Q: What does PET-OMat-S (machine-learned potential) give for Ta2PtGa3 (R-3m) (remark: without LO-TO splitting)?
A: The ω_max(Γ) is 331 cm-1.

Q: What does DFT-r2SCAN give for Sc3VP4 (P3m1) (remark: without LO-TO splitting)?
A: The ω_max(Γ) is 372 cm-1.

Task: estimate the PET-MAD-S 1.6 (machine-learned potential) result for MgIr2Ge2 (Pmmn) (remark: without LO-TO splitting).
Answer: ω_max(Γ) 317 cm-1

Q: What does DFT-r2SCAN give for HfCo2Si2 (I4/mmm) (remark: without LO-TO splitting)?
A: The ω_max(Γ) is 534 cm-1.

Task: estimate the MEAM (force field) result for Co2Fe3 (C2/m) (+1.2% biaxial strain parallel to (001)) (remark: without LO-TO splitting).
Answer: ω_max(Γ) 285 cm-1

Q: What does DFT-PBEsol give for CsZnBiF6 (P312) (remark: without LO-TO splitting)?
A: The ω_max(Γ) is 427 cm-1.

Q: What does MACE-MPA-0 (machine-learned potential) give for Sr2Fe2OS2F2 (I4/mmm) (remark: without LO-TO splitting)?
A: The ω_max(Γ) is 383 cm-1.

Task: estimate the DFT-HSE06 result for TaO(AsO4) (Pnma) (remark: without LO-TO splitting).
Answer: ω_max(Γ) 1097 cm-1

Task: estimate the DFT-r2SCAN result for Ba2V2Te2O11 (P2_1/m) (remark: without LO-TO splitting).
Answer: ω_max(Γ) 967 cm-1

Q: What does DFT-HSE06 give for L12 Ni3Sn (ε_[001] = +0.8%, uniaxial) (remark: without LO-TO splitting)?
A: The ω_max(Γ) is 256 cm-1.

Task: estimate the DFT-HSE06 result for In2GaN2As (P3m1) (remark: without LO-TO splitting).
Answer: ω_max(Γ) 607 cm-1

Task: estimate the DFT-PBEsol result for 2H-ScCuO2 (P63/mmc) (+3.38% shear strain between [0001] and [11-20]) (remark: without LO-TO splitting).
Answer: ω_max(Γ) 739 cm-1

Task: estimate the rVV10 result for sodium metaborate (C2/c) (remark: without LO-TO splitting).
Answer: ω_max(Γ) 1195 cm-1

Q: What does MACE-MPA-0 (machine-learned potential) give for YbNi2Si2 (I4/mmm) (+1.5% biaxial strain in the (100) plane, other dimensions held) (remark: without LO-TO splitting)?
A: The ω_max(Γ) is 328 cm-1.

Task: estimate the DFT-r2SCAN result for Ca3Ti2O7 (I4/mmm) (remark: has imaginary modes; without LO-TO splitting).
Answer: ω_max(Γ) 757 cm-1

Task: estimate the SevenNet-0 (machine-learned potential) result for Ta2InC (P6_3/mmc) (remark: without LO-TO splitting).
Answer: ω_max(Γ) 578 cm-1